Fe4Ir2AlSi (P-4m2, tetragonal) by r2SCAN => second-order elastic constant C11 345 GPa, second-order elastic constant C12 84.9 GPa, second-order elastic constant C13 193 GPa, second-order elastic constant C33 232 GPa, second-order elastic constant C44 130 GPa, second-order elastic constant C66 26.7 GPa
BaGa3 (P6_3/mmc, hexagonal) by r2SCAN => second-order elastic constant C11 52.4 GPa, second-order elastic constant C12 35.8 GPa, second-order elastic constant C13 23.8 GPa, second-order elastic constant C33 70.0 GPa, second-order elastic constant C44 18.9 GPa
CaPt2 (P6_3/mmc, hexagonal) by r2SCAN => second-order elastic constant C11 246 GPa, second-order elastic constant C12 114 GPa, second-order elastic constant C13 87.6 GPa, second-order elastic constant C33 241 GPa, second-order elastic constant C44 34.2 GPa
Y4AsPS2 (P2/m) by r2SCAN => second-order elastic constant C46 21.9 GPa
Li8Ta2O9 (P-1, triclinic) by r2SCAN => second-order elastic constant C11 220 GPa, second-order elastic constant C12 59.1 GPa, second-order elastic constant C13 38.9 GPa, second-order elastic constant C22 224 GPa, second-order elastic constant C23 67.8 GPa, second-order elastic constant C33 204 GPa
V4Al3 (I4/mmm, tetragonal) by r2SCAN => second-order elastic constant C11 243 GPa, second-order elastic constant C12 124 GPa, second-order elastic constant C13 97.4 GPa, second-order elastic constant C33 249 GPa, second-order elastic constant C44 123 GPa, second-order elastic constant C66 123 GPa
Y3P2S (Immm, orthorhombic) by r2SCAN => second-order elastic constant C11 176 GPa, second-order elastic constant C12 29.5 GPa, second-order elastic constant C13 72.9 GPa, second-order elastic constant C22 226 GPa, second-order elastic constant C23 29.3 GPa, second-order elastic constant C33 173 GPa
Ca2Mg3Au2Ga (Cm) by r2SCAN => second-order elastic constant C44 45.5 GPa, second-order elastic constant C55 18.8 GPa, second-order elastic constant C66 27.5 GPa, second-order elastic constant C15 -3.7 GPa, second-order elastic constant C25 2.4 GPa, second-order elastic constant C35 -3.6 GPa
BiMn2InO6 (R3, rhombohedral) by r2SCAN+U => second-order elastic constant C15 -5.6 GPa
HgVTeO6 (C2/c, monoclinic) by r2SCAN => second-order elastic constant C11 182 GPa, second-order elastic constant C12 91.5 GPa, second-order elastic constant C13 26.7 GPa, second-order elastic constant C22 199 GPa, second-order elastic constant C23 21.1 GPa, second-order elastic constant C33 65.4 GPa
Ba2P7I (P2_1/m, monoclinic) by r2SCAN+rVV10 => second-order elastic constant C46 -2.7 GPa
CaGeF6 (Fm-3m, cubic) by r2SCAN => second-order elastic constant C11 173 GPa, second-order elastic constant C12 12.9 GPa, second-order elastic constant C44 10.5 GPa